With DFT (r2SCAN), we obtain for β-W a unit cell volume (8 atoms) of 129.0 Å³.

With vdW-DF2, we obtain for Ca3ZnO4 in P-43m a volume of the unit cell (8 atoms) of 137.4 Å³.

With DFT (r2SCAN), we obtain for orthorhombic FeMn6Pd in Pmm2 (remark: doubtful) a volume of the conventional unit cell (Z = 1) of 117.6 Å³.

With DFT (r2SCAN), we obtain for NbRu in P4/mmm a cell volume of 31.56 Å³ and a number of atoms in the cell of 2.

With PET-MAD-S 1.6 (machine-learned potential), we obtain for orthorhombic SnPb3Ge4 in Amm2 a unit cell volume of 503.0 Å³, a number of atoms in the cell of 16 and a volume per atom of 31.44 Å³.

With DFT (r2SCAN), we obtain for ZrTi2Nb2N5 in R3m a cell volume (hexagonal axes) of 315.5 Å³, a number of formula units Z of 3 and a volume per atom of 10.52 Å³.

With DFT (r2SCAN), we obtain for MoRu3 in Pmm2 a cell volume V (4 atoms) of 56.18 Å³.

With PBE+U, we obtain for orthorhombic CaV2O4 in Pnma a unit cell volume (28 atoms) of 311.1 Å³ and a volume per atom of 11.11 Å³.

Calculations on tetragonal TiIrSiO6 in P42nm with r2SCAN+U yield a cell volume (Z = 2) of 173.2 Å³ and a volume per atom of 9.620 Å³.

With WC, we obtain for orthorhombic ordered Ge0.75Sn0.25O2 in Pmmm a cell volume V of 125.5 Å³ and a number of atoms in the cell of 12.

Calculations on hexagonal ThZnSi in P63/mmc with r2SCAN+rVV10 yield a unit cell volume of 124.6 Å³, a number of formula units Z of 2 and a volume per atom of 20.77 Å³.

Calculations on Hf2Zr3Ga in P4/mmm with PET-OMat-S (machine-learned potential) yield a volume of the conventional unit cell of 130.3 Å³ and a number of formula units Z of 1.

Calculations on orthorhombic Zn3SeTe2 in Imm2 with DFT-LDA yield a unit cell volume (Z = 2) of 304.9 Å³ and a volume per atom of 25.41 Å³.

Calculations on tetragonal ZrMnCo4ZnSn in P4/mmm with DFT (r2SCAN) yield a volume of the conventional unit cell of 110.4 Å³ and a number of formula units Z of 1.

With DFT (PBE), we obtain for rhombohedral Ru3Fe3S8 in R-3m a unit cell volume (hexagonal axes) of 678.4 Å³ and a number of atoms in the cell of 42.

Calculations on Sc4SbTe4 in C2/m with PET-MAD-S 1.6 (machine-learned potential) yield a cell volume of 506.0 Å³ and a number of formula units Z of 2.

Calculations on zinc-blende InP in F-43m with SCAN yield a cell volume V of 203.9 Å³ and a number of formula units Z of 4.

With rVV10, we obtain for chiolite (Na5Al3F14) a unit cell volume of 516.1 Å³, a number of atoms in the cell of 44 and a volume per atom of 11.73 Å³.

Calculations on triclinic Mg7GeV15O31(OH) in P1 with r2SCAN+U yield a volume of the conventional unit cell of 597.0 Å³, a number of formula units Z of 1 and a volume per atom of 10.66 Å³.

Calculations on orthorhombic CaMgGe3 in Pmn21 with DFT (r2SCAN) yield a cell volume V of 245.2 Å³ and a number of formula units Z of 2.

With DFT (PBE), we obtain for monoclinic Na3AlF6 in P21/c a volume of the conventional unit cell (20 atoms) of 246.8 Å³.

With DFT (r2SCAN), we obtain for SrSiO3 in Cm a unit-cell volume of 444.9 Å³ and a number of atoms in the cell of 30.

With DFT (PBE), we obtain for Hf3Ir2 in P4/mbm a cell volume V of 192.6 Å³, a number of formula units Z of 2 and a volume per atom of 19.26 Å³.

Calculations on cubic V3Cr in Fm-3m with DFT (PBEsol) yield a unit cell volume (16 atoms) of 198.3 Å³ and a volume per atom of 12.40 Å³.